Simulation summary

We ran r2SCAN on YSc5Mg6 (Immm) and found that its per-atom electron population of the occupied Y(4d) states is 2.7, its yttrium 4d band centre (filled states only, Fermi level at zero) is -1.12 eV, its per-atom electron population of the occupied Sc(3d) states is 2.0 and its scandium 3d band centre (filled states only, Fermi level at zero) is -0.90 eV. When Rb2La2CeS6 (C2/m) is calculated with r²SCAN+rVV10, the per-atom electron population of the occupied Rb(4p) states is 6.0, the occupied Rb 4p band centre relative to the VBM is -9.76 eV, the per-atom electron population of the occupied La(5d) states is 1.7, the per-atom electron population of the occupied La(4f) states is 0.2, the occupied La 4f band centre relative to the VBM is -0.61 eV and the per-atom electron population of the occupied Ce(5d) states is 2.1. We ran r²SCAN+U on Ca4Zn3FeSi8O24 (P1) and found that its per-atom electron population of the occupied O(2p) states is 5.2 and its occupied O 2p band centre relative to the VBM is -4.98 eV. When Ca3Al2N4 (C2/c) is calculated with r2SCAN, the per-atom electron population of the occupied Al(3p) states is 0.9, the occupied Al 3p band centre relative to the VBM is -2.72 eV, the per-atom electron population of the occupied N(2p) states is 4.7 and the occupied N 2p band centre relative to the VBM is -1.72 eV. When SrLaNi8B2 (P6/mmm) is calculated with r2SCAN, the per-atom electron population of the occupied La(5d) states is 2.5, the lanthanum 5d band centre (filled states only, Fermi level at zero) is -2.59 eV, the per-atom electron population of the occupied La(4f) states is 0.3, the lanthanum 4f band centre (filled states only, Fermi level at zero) is -1.64 eV, the per-atom electron population of the occupied Ni(3d) states is 8.9 and the nickel 3d band centre (filled states only, Fermi level at zero) is -1.94 eV. When PaCuGeO (P4/nmm) is calculated with r2SCAN, the per-atom electron population of the occupied Pa(6d) states is 2.2, the protactinium 6d band centre (filled states only, Fermi level at zero) is -4.79 eV, the per-atom electron population of the occupied Pa(5f) states is 1.7, the protactinium 5f band centre (filled states only, Fermi level at zero) is -2.16 eV, the per-atom electron population of the occupied Cu(3d) states is 9.7 and the copper 3d band centre (filled states only, Fermi level at zero) is -3.48 eV. We ran r2SCAN on Ni3Al9Si (P63/mmc) and found that its per-atom electron population of the occupied Ni(3d) states is 8.9, its nickel 3d band centre (filled states only, Fermi level at zero) is -3.02 eV, its per-atom electron population of the occupied Al(3p) states is 2.2, its aluminum 3p band centre (filled states only, Fermi level at zero) is -4.89 eV, its per-atom electron population of the occupied Si(3p) states is 3.0 and its silicon 3p band centre (filled states only, Fermi level at zero) is -5.27 eV. When BaPt2InSn (P21/m) is calculated with r2SCAN, the per-atom electron population of the occupied Ba(5p) states is 6.0, the barium 5p band centre (filled states only, Fermi level at zero) is -13.53 eV, the per-atom electron population of the occupied Pt(5d) states is 9.2, the platinum 5d band centre (filled states only, Fermi level at zero) is -3.14 eV, the per-atom electron population of the occupied In(5s) states is 1.3 and the indium 5s band centre (filled states only, Fermi level at zero) is -5.48 eV. When Ba3Zn2In2 (C2/m) is calculated with r2SCAN, the per-atom electron population of the occupied In(5p) states is 2.9 and the indium 5p band centre (filled states only, Fermi level at zero) is -1.15 eV. When BaNiGe3 (Cmcm) is calculated with r2SCAN, the per-atom electron population of the occupied Ge(4p) states is 2.9 and the germanium 4p band centre (filled states only, Fermi level at zero) is -3.11 eV. When Na4AuSn (Fmmm) is calculated with r2SCAN, the per-atom electron population of the occupied Au(5d) states is 9.8, the gold 5d band centre (filled states only, Fermi level at zero) is -4.44 eV, the per-atom electron population of the occupied Sn(5s) states is 1.7, the tin 5s band centre (filled states only, Fermi level at zero) is -6.99 eV, the per-atom electron population of the occupied Sn(5p) states is 3.6 and the tin 5p band centre (filled states only, Fermi level at zero) is -1.66 eV. We ran r²SCAN+rVV10 on Rb2K2P3 (Cmcm) and found that its per-atom electron population of the occupied Rb(4p) states is 6.0, its occupied Rb 4p band centre relative to the VBM is -12.33 eV, its per-atom electron population of the occupied K(3p) states is 6.0, its occupied K 3p band centre relative to the VBM is -15.26 eV, its per-atom electron population of the occupied P(3p) states is 4.1 and its occupied P 3p band centre relative to the VBM is -2.31 eV. We ran r2SCAN on V4C2AsS (P-6m2) and found that its per-atom electron population of the occupied V(3d) states is 3.9, its vanadium 3d band centre (filled states only, Fermi level at zero) is -3.13 eV, its per-atom electron population of the occupied C(2p) states is 3.3, its carbon 2p band centre (filled states only, Fermi level at zero) is -4.70 eV, its per-atom electron population of the occupied As(4s) states is 1.6 and its arsenic 4s band centre (filled states only, Fermi level at zero) is -12.00 eV. We ran r2SCAN on Ca6Si6O17(OH)2 xonotlite (P-1) and found that its per-atom electron population of the occupied H(1s) states is 0.3, its occupied H 1s band centre relative to the VBM is -4.46 eV, its per-atom electron population of the occupied Si(3p) states is 0.9, its occupied Si 3p band centre relative to the VBM is -4.37 eV, its per-atom electron population of the occupied O(2p) states is 5.2 and its occupied O 2p band centre relative to the VBM is -2.39 eV. When CdAl4As4S (R3m) is calculated with r2SCAN, the per-atom electron population of the occupied Cd(4d) states is 10, the occupied Cd 4d band centre relative to the VBM is -8.34 eV, the per-atom electron population of the occupied Al(3p) states is 1.7, the per-atom electron population of the occupied As(4s) states is 1.4, the occupied As 4s band centre relative to the VBM is -10.64 eV and the per-atom electron population of the occupied As(4p) states is 4.0. When Sr2LaSbO6 (P21/c) is calculated with r2SCAN, the per-atom electron population of the occupied Sb(5p) states is 1.1, the occupied Sb 5p band centre relative to the VBM is -3.72 eV, the per-atom electron population of the occupied O(2p) states is 5.1 and the occupied O 2p band centre relative to the VBM is -1.49 eV. We ran r2SCAN on Remeika phase Nd3Ir4Sn13 (Pm-3n) and found that its per-atom electron population of the occupied Nd(5d) states is 2.3, its neodymium 5d band centre (filled states only, Fermi level at zero) is -2.91 eV, its per-atom electron population of the occupied Ir(5d) states is 8.2, its iridium 5d band centre (filled states only, Fermi level at zero) is -3.14 eV, its per-atom electron population of the occupied Sn(5s) states is 1.5 and its tin 5s band centre (filled states only, Fermi level at zero) is -7.48 eV. When Sr4NiSb3O12 (Im-3m) is calculated with r²SCAN+U, the per-atom electron population of the occupied Ni(3d) states is 8.2, the nickel 3d band centre (filled states only, Fermi level at zero) is -5.15 eV, the per-atom electron population of the occupied Sb(5s) states is 0.8, the antimony 5s band centre (filled states only, Fermi level at zero) is -10.02 eV, the per-atom electron population of the occupied Sb(5p) states is 1.1 and the antimony 5p band centre (filled states only, Fermi level at zero) is -8.07 eV. We ran r²SCAN+rVV10 on NpBr2F (R3m) and found that its per-atom electron population of the occupied F(2p) states is 5.4 and its occupied F 2p band centre relative to the VBM is -6.59 eV. When La2Rh5Cu5 (Pmmm) is calculated with r2SCAN, the per-atom electron population of the occupied Cu(3d) states is 9.7 and the copper 3d band centre (filled states only, Fermi level at zero) is -2.99 eV. When Be2(BO3)(OH)·H2O (P1) is calculated with r²SCAN+rVV10, the per-atom electron population of the occupied H(1s) states is 0.4, the occupied H 1s band centre relative to the VBM is -5.75 eV, the per-atom electron population of the occupied B(2p) states is 1.1, the occupied B 2p band centre relative to the VBM is -4.42 eV, the per-atom electron population of the occupied O(2p) states is 5.0 and the occupied O 2p band centre relative to the VBM is -2.96 eV. When La3Pt5Zn6 (Pmmn) is calculated with r2SCAN, the per-atom electron population of the occupied La(5d) states is 2.4, the lanthanum 5d band centre (filled states only, Fermi level at zero) is -3.01 eV, the per-atom electron population of the occupied La(4f) states is 0.2, the lanthanum 4f band centre (filled states only, Fermi level at zero) is -2.24 eV, the per-atom electron population of the occupied Pt(5d) states is 9.2 and the platinum 5d band centre (filled states only, Fermi level at zero) is -3.37 eV. We ran r2SCAN on TlInHfF6 (P42nm) and found that its per-atom electron population of the occupied In(5p) states is 0.4, its occupied In 5p band centre relative to the VBM is -3.71 eV, its per-atom electron population of the occupied Hf(5d) states is 1.5, its occupied Hf 5d band centre relative to the VBM is -4.99 eV, its per-atom electron population of the occupied F(2p) states is 5.6 and its occupied F 2p band centre relative to the VBM is -4.05 eV. We ran r²SCAN+rVV10 on Bi2Se (P-3m1) and found that its per-atom electron population of the occupied Bi(6s) states is 1.9, its bismuth 6s band centre (filled states only, Fermi level at zero) is -10.41 eV, its per-atom electron population of the occupied Bi(6p) states is 2.8, its bismuth 6p band centre (filled states only, Fermi level at zero) is -2.54 eV, its per-atom electron population of the occupied Se(4p) states is 4.6 and its selenium 4p band centre (filled states only, Fermi level at zero) is -2.42 eV.